DFT results

We ran RPBE on MgS in F-43m and found that its volume of the unit cell (Z = 4) is 190.7 Å³. When AuMgLi$_2$ in No. 216 is calculated with r2SCAN, the volume of the unit cell is 264.0 Å³ and the number of atoms in the cell is 16. When LuBa$_2$O$_3$Br in No. 129 is calculated with MACE-MPA-0+D3(BJ) (machine-learned potential), the volume of the unit cell is 292.7 Å³ and the number of formula units Z is 2. We ran r²SCAN+rVV10 on Ni$_2$NaS$_2$ in No. 38 and found that its volume of the unit cell is 165.2 Å³, its number of atoms in the cell is 10 and its volume per atom is 16.52 Å³. When SnPbS$_2$ in No. 26 is calculated with r²SCAN+rVV10, the volume of the unit cell (8 atoms) is 201.7 Å³. We ran r²SCAN+rVV10 on Ag$_3$CeTe$_3$ in No. 148 and found that its volume of the unit cell (hexagonal axes) is 1186 Å³ and its number of atoms in the cell is 42. When BiCoTi in No. 216 is calculated with HSE06, the volume of the unit cell (12 atoms) is 209.8 Å³. We ran r²SCAN+rVV10 on GaLiCl$_4$ in No. 82 and found that its volume of the unit cell (12 atoms) is 298.9 Å³ and its volume per atom is 24.91 Å³. When MoWN$_2$ in No. 156 is calculated with r2SCAN, the volume of the unit cell is 46.78 Å³ and the number of atoms in the cell is 4. When NbMnRhAl in F-43m is calculated with MACE-MPA-0 (machine-learned potential), the volume of the unit cell is 229.3 Å³, the number of formula units Z is 4 and the volume per atom is 14.33 Å³. We ran PBEsol on In$_5$Sr in No. 216 and found that its volume of the unit cell is 664.4 Å³, its number of formula units Z is 4 and its volume per atom is 27.68 Å³. We ran r2SCAN on Sn$_4$BiPTe$_4$ in No. 160 and found that its volume of the unit cell (hexagonal axes) is 923.4 Å³, its number of atoms in the cell is 30 and its volume per atom is 30.78 Å³. We ran PBEsol on GaP$_2$ in No. 205 and found that its volume of the unit cell (12 atoms) is 209.3 Å³ and its volume per atom is 17.44 Å³. When Ga$_3$Ba$_3$N$_5$ in No. 2 is calculated with r2SCAN, the volume of the unit cell is 373.3 Å³ and the number of formula units Z is 2. When PtIrGe in No. 189 is calculated with TM, the volume of the unit cell is 134.5 Å³ and the number of formula units Z is 3. We ran PBEsol on Co3S4 in Fd-3m and found that its volume of the unit cell (Z = 8) is 766.6 Å³ and its volume per atom is 13.69 Å³. When GaB$_2$N$_2$P in No. 44 is calculated with PET-OMAD-S (machine-learned potential) (remark: doubtful: it relaxed to a cell whose proportions differ from the given one's by over 8%), the volume of the unit cell (Z = 2) is 163.9 Å³. We ran MACE-MPA-0 (machine-learned potential) on AlAuZr$_4$N$_2$ in No. 187 and found that its volume of the unit cell is 132.5 Å³ and its number of formula units Z is 1. We ran r2SCAN on BaPt2Sn2 in C2/m and found that its volume of the unit cell is 485.8 Å³ and its number of atoms in the cell is 20. We ran r²SCAN+rVV10 on CoCsF$_4$ in No. 123 and found that its volume of the unit cell (6 atoms) is 96.24 Å³. We ran r2SCAN on Ba8Sc3HfTa4O24 in Pm-3m and found that its volume of the unit cell (Z = 1) is 560.8 Å³. When ZrErN$_2$ in No. 166 is calculated with r2SCAN, the volume of the unit cell (hexagonal axes, Z = 3) is 154.2 Å³. We ran r2SCAN on Ga$_2$GeSe in No. 122 and found that its volume of the unit cell is 380.5 Å³, its number of atoms in the cell is 16 and its volume per atom is 23.78 Å³. We ran PET-MAD-S 1.6 (machine-learned potential) on InGa3O6 in Cm and found that its volume of the unit cell (20 atoms) is 227.6 Å³. When SrN$_6$ in No. 141 is calculated with r2SCAN, the volume of the unit cell (28 atoms) is 437.9 Å³. When B3P2Sb in P-4m2 is calculated with PET-MAD-S 1.6+D3(BJ) (machine-learned potential), the volume of the unit cell is 161.5 Å³ and the number of atoms in the cell is 12. When ZnBaSbP in No. 44 is calculated with r2SCAN, the volume of the unit cell is 423.7 Å³, the number of atoms in the cell is 16 and the volume per atom is 26.48 Å³. We ran LDA on wurtzite AlAs and found that its volume of the unit cell (Z = 2) is 89.16 Å³ and its volume per atom is 22.29 Å³. We ran r2SCAN on Ta$_8$Ba$_7$O$_{24}$ in No. 164 and found that its volume of the unit cell (Z = 1) is 551.1 Å³. When Ir$_2$TaMg in No. 123 is calculated with optPBE-vdW, the volume of the unit cell is 64.40 Å³ and the number of atoms in the cell is 4. We ran r²SCAN+rVV10 on KCuAl2Te4 in I-4 and found that its volume of the unit cell (Z = 2) is 501.3 Å³. When GeS2 in F222 is calculated with HSE06, the volume of the unit cell (Z = 32) is 5187 Å³.